DFT results

Q: What does the study of adsorption in HSE06 (starting from r²SCAN's structures) give for the (001) surface of VO(AsO4) (P4/n) (slab: large)?
A: The adsorption energy of H by HSE06 is -0.76 eV.

Task: estimate the the study of adsorption in HSE06 (starting from r²SCAN's structures) result for the (1 1 0) surface plane of zinc-blende aluminum nitride.
Answer: adsorption energy of H by HSE06 0.39 eV

Task: estimate the the study of adsorption in HSE06 (starting from r²SCAN's structures) result for the (11-21) surface of Pm3Au5 (P-62m).
Answer: adsorption energy of H by HSE06 -0.473 eV, adsorption energy of CO by HSE06 -1.48 eV and adsorption energy of H less that of CO by HSE06 1.01 eV